Computed values

Rb2PbTh2Te6 in C2/m; r²SCAN+rVV10 (remark: without LO-TO splitting); maximum zone-center phonon frequency (no LO-TO splitting) 145 cm⁻¹
Cu3PS4 in I-42m, no. 121; r²SCAN; C11 122 GPa; C12 70.3 GPa; C13 74.5 GPa; C33 119 GPa; C44 51.5 GPa; C66 49.3 GPa
kyanite (Al2SiO5), tungsten substituting for aluminum (W_{Al}) (site 1 of 4), sublattice concentration 1/8; RS-DDH (remark: doubtful); computed maximum gap around the Fermi energy 4.854 eV [measured: undoped Al2SiO5 (kyanite, P-1): band gap 9.4 eV (300 K, normal-incidence specular reflectance)]
MgHg6Se6Te in R3m, no. 160; r²SCAN; atomic volume 30.0 Å³ per atom
BaLaThAu3Bi4 in Cc, temperature: 300, bands: hse06, carriers: holes, doping: 19; r²SCAN's bands fitted to HSE06's (with spin-orbit coupling); HSE06 band gap of the underlying bands, including spin–orbit coupling 0.40 eV
DyZrPd6 in P4/mmm, no. 123; r²SCAN; formation energy from the elements -0.91 eV per atom
Cu2Mg3(AsO4)3 in C2/c, no. 15; HSE; computed band gap 2.50 eV
Y4ScS4 in I4/m, no. 87; r²SCAN; atomic volume 22.1 Å³ per atom